DFT results

compound	space group	experiment	functional	result
tetragonal GeSi3	P-4m2	Si0.75Ge0.25 (alloy, amorphous): thermal conductivity = 0.76 W/(m K) (film, differential 3-omega)	Boltzmann equation in r2SCAN	share of the lattice thermal conductivity that is tunnelling between modes at 300 K by the Boltzmann equation in r2SCAN 0.00 %; ratio of the lattice thermal conductivity in r2SCAN at 300 K in the best direction to that in the worst 1.32; lattice thermal conductivity in r2SCAN at 300 K in the worst direction 69.92 W/(m K); mean width of the phonons, as a share of their frequency, in r2SCAN at 300 K 0.3 %; mean lattice thermal conductivity at 300 K by the Boltzmann equation in r2SCAN 84.96 W/(m K)
RbK2Ag3As2	R-3m	-	Boltzmann equation in r2SCAN+rVV10	share of the lattice thermal conductivity that is tunnelling between modes at 300 K by the Boltzmann equation in r2SCAN 8.23 %; ratio of the best direction's lattice thermal conductivity to the worst's at 300 K by the Boltzmann equation in r2SCAN 1.17; lattice thermal conductivity in its worst direction at 300 K by the Boltzmann equation in r2SCAN 1.05 W/(m K); mean width of the phonons, as a share of their frequency, at 300 K by the Boltzmann equation in r2SCAN 2.67 %; mean lattice thermal conductivity at 300 K by the Boltzmann equation in r2SCAN 1.16 W/(m K)
K5NbO5	Pbcm	-	Boltzmann equation in r2SCAN	share of the lattice thermal conductivity that is tunnelling between modes at 300 K by the Boltzmann equation in r2SCAN 41.58 %; ratio of the best direction's lattice thermal conductivity to the worst's at 300 K by the Boltzmann equation in r2SCAN 1.23; lattice thermal conductivity in its worst direction at 300 K by the Boltzmann equation in r2SCAN 0.91 W/(m K); mean width of the phonons, as a share of their frequency, in r2SCAN at 300 K 5.3 %; mean lattice thermal conductivity in r2SCAN at 300 K 1.01 W/(m K)
orthorhombic ZnCa2P2	Cmc21	-	Boltzmann equation in r2SCAN+rVV10	share of the lattice thermal conductivity that is tunnelling between modes at 300 K by the Boltzmann equation in r2SCAN 6.01 %; ratio of the best direction's lattice thermal conductivity to the worst's at 300 K by the Boltzmann equation in r2SCAN 2.12; lattice thermal conductivity in its worst direction at 300 K by the Boltzmann equation in r2SCAN 2.12 W/(m K); mean width of the phonons, as a share of their frequency, at 300 K by the Boltzmann equation in r2SCAN 1.85 %; mean lattice thermal conductivity at 300 K by the Boltzmann equation in r2SCAN 3.24 W/(m K)